Computed values

[PET-OMAD-S (machine-learned potential)] L12 ScIr₃ (Pm3̄m), at a pressure of 2 GPa: bulk modulus = 255 GPa